At the DFT-r2SCAN level, MgZn2N2 [P-3m1, no. 164] shows a total magnetic moment per atom of 0.00 Bohr magnetons per atom.

At the DFT-r2SCAN level, BaCaCu8 [P6/mmm, no. 191] shows a mass density of 6.08 g cm⁻³, an E_coh of 3.53 eV atom⁻¹ and a density of states at the Fermi energy of 0.376 per eV per atom.

According to Boltzmann equation in PET-OMat, on a structure that the potential relaxed and DFT didn't, Na2UO4 [Pbam] (temperature: 300) has a MLIP-BTE fraction of phonon thermal conductivity arising from intermode tunneling at room temperature of 10 %, a 4ph share of the total scattering rate of heat-carrying phonons at room temperature (phonon BTE with an ML potential) of 15 % and a cutoff MFP giving half of the total lattice thermal conductivity at room temperature by the BTE with a machine-learned force field of 5.9 nm.

According to r2SCAN+rVV10, Sb2TeSe2 [P-3m1] has a total magnetic moment per atom of 0.00 Bohr magnetons per atom.

According to DFT-r2SCAN, RbHSe [P21/m] has a cell volume per atom of 29.4 Å³ per atom.

According to PET-OMAD-S (machine-learned potential), B2 YZn [Pm-3m] (remark: without LO-TO splitting) has a highest Γ-point phonon frequency of 148 1/cm.

According to a symmetry test for piezoelectricity, γ-MgH2 [Pbcn, no. 60] has a maximum energy harvesting figure of merit e31,f²/ε of 0.0 GPa, a hydrostatic piezoelectric strain constant of 0.0 pC/N, a max. piezoelectric shear coefficient d_shear of 0.0 pC/N and a maximum thickness-shear electromechanical coupling coefficient k² of 0.0 %.

At the DFT-r2SCAN level, Pd2Pt3Ga [Cm] shows a mass density of 16.06 g cm⁻³, a decomposition energy ΔE_d (compound minus competing phases) of 39 meV per atom, an E_coh of 4.98 eV atom⁻¹ and a density of states at the Fermi energy of 0.87 per eV per atom.